First-principles data

BaCeO3 in Pnma; r2SCAN; clamped-ion dielectric permittivity ε(∞): 4.93; ionic permittivity: 23.8; refractive index: 2.22; optical anisotropy Δn: 0.019; below-gap reflectance: 0.144; αe: 11.6 Å³ per formula unit
Be2SeS in P-4m2; HSE06; clamped-ion dielectric permittivity ε(∞): 5.24; refractive index: 2.29; optical anisotropy Δn: 0.002; below-gap reflectance: 0.154; αe: 8.82 Å³ per formula unit